DFT results

Within r2SCAN, Si2AsH4 (R-3) is found to have a unit cell volume (hexagonal axes, 126 atoms) of 4319 Å³ and a volume per atom of 34.28 Å³.

Within GFN1-xTB (tight binding), GeSi3 (R3m) is found to have a unit cell volume (hexagonal axes) of 270.4 Å³, a number of formula units Z of 3 and a volume per atom of 22.53 Å³.

SrInSiH (P3m1) was studied in LDA, where its unit cell volume equals 80.40 Å³, its number of atoms in the cell equals 4 and its volume per atom equals 20.10 Å³.

PtNi3Si4 (Pm) was studied in r2SCAN, where its unit cell volume equals 101.8 Å³ and its number of formula units Z equals 1.

La2MnRu3As4 (P-4m2) was studied in r2SCAN, where its unit cell volume (Z = 1) equals 188.9 Å³ and its volume per atom equals 18.89 Å³.

Within PBEsol, Bi5SiS4 (I4/m) is found to have a unit cell volume (20 atoms) of 502.5 Å³.

MgVPd2 (P4/mmm) was studied in PBEsol, where its unit cell volume equals 58.11 Å³ and its number of atoms in the cell equals 4.

cubic InAs (F-43m) was studied in PBEsol, where its unit cell volume equals 230.2 Å³, its number of atoms in the cell equals 8 and its volume per atom equals 28.78 Å³.

Within SevenNet-l3i5 (machine-learned potential), fergusonite LuNbO4 (C2/c) is found to have a unit cell volume (Z = 4) of 291.1 Å³.

In2Ga3P3Sb2 (R3m) was studied in PBEsol, where its unit cell volume (hexagonal axes) equals 765.1 Å³ and its number of formula units Z equals 3.

Within HSE06, KNa2Au3SbAs (R3m) is found to have a unit cell volume (hexagonal axes, 24 atoms) of 621.2 Å³ and a volume per atom of 25.88 Å³.

TlBiO3 (R-3) was studied in r²SCAN+rVV10, where its unit cell volume (hexagonal axes, Z = 6) equals 552.0 Å³.